According to r²SCAN, monoclinic CdC2N2Se2 (space group C2/c, No. 15) has a unit cell volume of 586.5 Å³ and a number of atoms in the cell of 28.
According to LDA, TiSe2 (space group R-3m) has a unit cell volume (hexagonal axes, Z = 3) of 186.0 Å³.
According to SCAN+rVV10, Cs2Ga2BiAsO (space group Cm) has a unit cell volume (Z = 2) of 404.9 Å³ and a volume per atom of 28.92 Å³.
According to r²SCAN, Tb2O(SeO3)2 (space group P42/ncm) has a unit cell volume (44 atoms) of 586.1 Å³.
At the r²SCAN level, Nb6Pd7 (space group R-3m) shows a unit cell volume (hexagonal axes) of 640.0 Å³, a number of formula units Z of 3 and a volume per atom of 16.41 Å³.
According to r²SCAN, orthorhombic Y2Co4SiGeAs2 (space group Amm2, No. 38) has a unit cell volume of 307.8 Å³, a number of formula units Z of 2 and a volume per atom of 15.39 Å³.
At the r²SCAN+rVV10 level, monoclinic Cs8(SH)4(SeH)3F (space group Pm, No. 6) shows a unit cell volume (Z = 1) of 620.5 Å³.
At the CHGNet 0.3.0 (machine-learned potential) level, orthorhombic TaW5 (space group Cmmm, No. 65) shows a unit cell volume of 197.5 Å³ and a number of formula units Z of 2.
According to GGA-PBEsol, tetragonal Pd5Pt (space group P4/mmm, No. 123) has a unit cell volume (6 atoms) of 87.67 Å³.
At the HSE level, triclinic LaCuW2O8 (space group P-1, No. 2) shows a unit cell volume of 328.8 Å³ and a number of formula units Z of 2.
According to r²SCAN, CoNi4 (space group R-3m) has a unit cell volume (hexagonal axes, Z = 3) of 158.3 Å³.
According to r²SCAN, orthorhombic Ag2CdGeS2Te2 (space group Fmm2, No. 42) has a unit cell volume (Z = 4) of 875.4 Å³ and a volume per atom of 27.36 Å³.
According to r²SCAN+SOC, tetragonal ZrTiAg (space group I4mm, No. 107) has a unit cell volume of 114.8 Å³, a number of atoms in the cell of 6 and a volume per atom of 19.14 Å³.
At the r²SCAN+rVV10 level, Cs5Lu3Cr2S10 (space group C2/m) shows a unit cell volume of 1018 Å³ and a number of formula units Z of 2.
At the r²SCAN level, orthorhombic MgCd2Se2Te (space group Imm2, No. 44) shows a unit cell volume (12 atoms) of 361.7 Å³.
According to GGA-PBE, rhombohedral Au2AsCl (space group R3m, No. 160) has a unit cell volume (hexagonal axes, 12 atoms) of 297.9 Å³.
According to r²SCAN+U, rhombohedral Sr3MgCoO6 (space group R-3c, No. 167) has a unit cell volume (hexagonal axes, Z = 6) of 863.9 Å³.
At the r²SCAN level, TiNb4 (space group C2/m) shows a unit cell volume of 178.1 Å³ and a number of atoms in the cell of 10.
At the r²SCAN level, Hg2Zn4Se3Te3 (space group P3m1) shows a unit cell volume (Z = 1) of 333.3 Å³.
According to r²SCAN, rhombohedral Rh2S3 (space group R-3c, No. 167) has a unit cell volume (hexagonal axes, Z = 6) of 490.2 Å³ and a volume per atom of 16.34 Å³.
According to rVV10, monoclinic Co3NiSe4S4 (space group C2/m, No. 12) has a unit cell volume (24 atoms) of 416.5 Å³.
At the HSE level, tetragonal HfZr3Au2 (space group P4mm, No. 99) shows a unit cell volume (6 atoms) of 125.8 Å³.
At the r²SCAN level, CaCu5-type SrCu5 (space group P6/mmm) shows a unit cell volume (Z = 1) of 94.02 Å³ and a volume per atom of 15.67 Å³.
At the r²SCAN level, Ti3TaC4 (space group Pm-3m) shows a unit cell volume of 83.20 Å³, a number of formula units Z of 1 and a volume per atom of 10.40 Å³.